Simulation summary

ZrSeS2 (P21/m, #11) was studied in HSE06, where its computed minimum direct band gap equals 1.34 eV. Iodine incorporated on the tellurium sublattice in Ag2SrBaTe2F2 (P4mm, #99) (Wyck. 1a, frac. coords. 0 0 0.81, most defect-favoring growth limit) was studied in r2SCAN with HSE06 band edges (remark: further charges may be stable), where its formation energy ΔEf with the Fermi level at the center of the bandgap equals 1.21 eV. Within r²SCAN, V2GaGe2 (Cmce) is found to have a first-neighbor distance r(V–Ge) of 2.45 Å and a first-neighbor distance r(V–Ga) of 2.58 Å. CrMg2F6 (P42/mnm, #136) was studied in HSE06, where its maximum absolute site-projected moment within Cr spheres equals 3.18 Bohr magnetons. Within r²SCAN, the GaP(110)–Mo3Si interface is found to have an interfacial energy of 1.19 J/m^2. Within r²SCAN, Ga3IrLa3 (C2/m, #12) is found to have an E_f of -0.74 eV per atom. Indium incorporated on the magnesium sublattice (site 2 of 2) in magnesium orthovanadate (Mg3V2O8) (Cmce, #64) (on 1 of 6 sublattice sites) was studied in TASK, where its computed max. energy gap near EF equals 3.558 eV and its computed highest occupied to lowest unoccupied eigenvalue gap equals 0.000 eV. When undoped Mg3V2O8 (Cmce) is measured, the optical gap is 3.85 eV (fundamental absorption boundary, optical absorption). Within r2SCAN+U, NdMn2O5 (Pbam) is found to have a spacing between the uppermost valence band and the next one of like spin of 0.00 eV.